{"compound": "monolayer ZrS2/PtTe interface", "method": "r²SCAN+rVV10", "W_ad (unrelaxed) [J m⁻²]": 0.297, "out-of-plane spacing between the 2D layer and the electrode [Å]": 3.33, "contact work function [eV]": 4.782, "vacuum-level shift ΔE_vac upon sheet adsorption [eV]": 0.547}
{"compound": "monolayer ZrS2 on Pd(110)", "method": "r²SCAN+rVV10", "W_ad (unrelaxed) [J m⁻²]": 1.766, "out-of-plane spacing between the 2D layer and the electrode [Å]": 1.785, "contact work function [eV]": 4.855, "vacuum-level shift ΔE_vac upon sheet adsorption [eV]": 0.545}
{"compound": "monolayer Bi2Se3/In(101) interface", "method": "r²SCAN+rVV10", "W_ad (unrelaxed) [J m⁻²]": 0.474, "out-of-plane spacing between the 2D layer and the electrode [Å]": 2.97, "contact work function [eV]": 3.94, "vacuum-level shift ΔE_vac upon sheet adsorption [eV]": 0.611}
{"compound": "monolayer InSe on VTe2", "method": "r²SCAN+rVV10", "W_ad (unrelaxed) [J m⁻²]": 0.235, "out-of-plane spacing between the 2D layer and the electrode [Å]": 3.634, "contact work function [eV]": 4.830, "vacuum-level shift ΔE_vac upon sheet adsorption [eV]": 0.029}
{"compound": "monolayer ZrSe2/Ir(111) interface", "method": "r²SCAN+rVV10", "remark": "the sheet didn't stay whole", "W_ad (unrelaxed) [J m⁻²]": 1.80, "out-of-plane spacing between the 2D layer and the electrode [Å]": 2.38, "contact work function [eV]": 5.57, "vacuum-level shift ΔE_vac upon sheet adsorption [eV]": -0.593}
{"compound": "monolayer h-BN on NiSi2(111)", "method": "r²SCAN+rVV10", "W_ad (unrelaxed) [J m⁻²]": 0.297, "out-of-plane spacing between the 2D layer and the electrode [Å]": 3.399, "contact work function [eV]": 4.638, "vacuum-level shift ΔE_vac upon sheet adsorption [eV]": -0.470}
{"compound": "monolayer WSSe (Se side down)/graphite interface", "method": "r²SCAN+rVV10", "W_ad (unrelaxed) [J m⁻²]": 0.329, "out-of-plane spacing between the 2D layer and the electrode [Å]": 3.59, "contact work function [eV]": 4.29, "vacuum-level shift ΔE_vac upon sheet adsorption [eV]": 0.903}
{"compound": "monolayer InSe/Re(0001) interface", "method": "r²SCAN+rVV10", "remark": "the sheet didn't stay whole", "W_ad (unrelaxed) [J m⁻²]": 2.05, "out-of-plane spacing between the 2D layer and the electrode [Å]": 2.32, "contact work function [eV]": 5.03}
{"compound": "monolayer Sb2Te3 on Y(0001)", "method": "r²SCAN+rVV10", "remark": "the sheet didn't stay whole", "W_ad (unrelaxed) [J m⁻²]": 3.64, "out-of-plane spacing between the 2D layer and the electrode [Å]": 2.41, "contact work function [eV]": 3.31, "vacuum-level shift ΔE_vac upon sheet adsorption [eV]": 1.29}
{"compound": "monolayer WSi2N4 on Nb(100)", "method": "r²SCAN+rVV10", "remark": "the sheet didn't stay whole", "W_ad (unrelaxed) [J m⁻²]": 1.462, "out-of-plane spacing between the 2D layer and the electrode [Å]": 2.632, "contact work function [eV]": 3.646, "vacuum-level shift ΔE_vac upon sheet adsorption [eV]": 0.028}
{"compound": "monolayer MoTe2/Ti(10-10) interface", "method": "r²SCAN+rVV10", "remark": "the sheet didn't stay whole", "W_ad (unrelaxed) [J m⁻²]": 2.101, "out-of-plane spacing between the 2D layer and the electrode [Å]": 2.153, "contact work function [eV]": 3.968, "vacuum-level shift ΔE_vac upon sheet adsorption [eV]": 0.376}
{"compound": "monolayer MoS2/V(100) interface", "method": "r²SCAN+rVV10", "remark": "the sheet didn't stay whole", "W_ad (unrelaxed) [J m⁻²]": 4.898, "out-of-plane spacing between the 2D layer and the electrode [Å]": 1.691, "contact work function [eV]": 3.927, "vacuum-level shift ΔE_vac upon sheet adsorption [eV]": 1.382}
{"compound": "monolayer SnSe/VN(100) interface", "method": "r²SCAN+rVV10", "W_ad (unrelaxed) [J m⁻²]": 0.623, "out-of-plane spacing between the 2D layer and the electrode [Å]": 2.98, "contact work function [eV]": 3.81, "vacuum-level shift ΔE_vac upon sheet adsorption [eV]": 0.0484}
{"compound": "monolayer PtS2/PdBi2 interface", "method": "r²SCAN+rVV10", "W_ad (unrelaxed) [J m⁻²]": 0.418, "out-of-plane spacing between the 2D layer and the electrode [Å]": 3.17, "contact work function [eV]": 3.82, "vacuum-level shift ΔE_vac upon sheet adsorption [eV]": 1.09}
{"compound": "monolayer GaTe/Bi(0001) interface", "method": "r²SCAN+rVV10", "W_ad (unrelaxed) [J m⁻²]": 0.237, "out-of-plane spacing between the 2D layer and the electrode [Å]": 3.53, "contact work function [eV]": 4.20, "vacuum-level shift ΔE_vac upon sheet adsorption [eV]": -0.214}
{"compound": "monolayer BiOCl/Cu(110) interface", "method": "r²SCAN+rVV10", "W_ad (unrelaxed) [J m⁻²]": 0.527, "out-of-plane spacing between the 2D layer and the electrode [Å]": 2.30, "contact work function [eV]": 4.46, "vacuum-level shift ΔE_vac upon sheet adsorption [eV]": -0.207}